Calculated properties

Crystal; Space group; System; Functional; Remark; Density of states within about 0.2 eV of the Fermi level [states/eV per atom]
W4Mo3; R3m; -; r2SCAN+rVV10+SOC; -; 0.451
WTaNbMo₃; Cmm2, #35; -; rev-vdW-DF2; -; 0.536
B19 VPt; Pmma, #51; +1.2% uniaxial strain along [100]; LDA; doubtful: the average over energy may be far from the value at the Fermi level itself, and can even change the other way; 0.943
Zr3CdC; Pm-3m; on the lattice of Zr3InC; LDA; -; 0.529
ordered Hf₃Te₀.₅Se₁.₅; Amm2, #38; -; optB88-vdW; -; 0.365
WPt₃; Pmmn, #59; (001) slab, 9.7 Å film; r2SCAN; -; 0.646
Au5Cu4Bi; P3m1; -; r2SCAN; -; 0.324
CoAsS; Pmn2₁, #31; (010) slab, 18.1 Å film; mBEEF; -; 0.123